{"formula": "LiPtAl2", "sg": "Fm-3m", "xc": "DFT-r2SCAN", "volume of the unit cell [Å³]": 221.1, "number of atoms in the cell": 16}
{"formula": "SrGeBr6", "sg": "Fm-3m", "xc": "SCAN", "unit cell volume [Å³]": 1329, "number of atoms in the cell": 32}
{"formula": "Al15C8SbS8", "sg": "C2", "xc": "HSEsol", "conventional cell volume (Z = 2) [Å³]": 980.5}
{"formula": "GaAlSe3", "sg": "C2/m", "xc": "PET-OMat-S (machine-learned potential)", "volume of the conventional unit cell (20 atoms) [Å³]": 461.0, "volume per atom [Å³]": 23.05}
{"formula": "Mg2GeSiAs4", "sg": "I-42m", "xc": "PET-MAD-S 1.6 (machine-learned potential)", "cell volume [Å³]": 386.2, "number of formula units Z": 2}
{"formula": "CdAs", "sg": "Pbca", "xc": "PET-MAD-S 1.6 (machine-learned potential)", "unit cell volume (Z = 8) [Å³]": 382.4}
{"formula": "HfSnO4", "sg": "I41/amd", "xc": "DFT-HSE06", "unit cell volume (Z = 4) [Å³]": 308.1, "volume per atom [Å³]": 12.84}
{"formula": "CsY(SO4)2", "sg": "P-3", "xc": "DFT-HSE06", "conventional cell volume [Å³]": 223.3, "number of formula units Z": 1}
{"formula": "Ti5Pd", "sg": "Cmmm", "xc": "DFT-HSE06", "volume of the unit cell [Å³]": 197.2, "number of formula units Z": 2, "volume per atom [Å³]": 16.43}
{"formula": "Bi2O2Te (bismuth oxytelluride)", "sg": "I4/mmm", "xc": "DFT-HSE06", "cell volume [Å³]": 200.8, "number of formula units Z": 2, "volume per atom [Å³]": 20.08}
{"formula": "MoIr", "sg": "Cmmm", "xc": "DFT-r2SCAN", "unit cell volume [Å³]": 119.4, "number of formula units Z": 4}
{"formula": "H4NF", "sg": "P63mc", "xc": "PBE+D3", "conventional cell volume (12 atoms) [Å³]": 120.2}